PdH2S4O14 [P21/c, #14] by r²SCAN+rVV10 => hole mass within layers 2.7 m_e, hole density of states mass 2.9 m_e, effective density of valence states at 300 K 1.2e+20 per cm³, distance to the next valence band of its spin 0.10 eV, distance to the valence top of the other spin 0.67 eV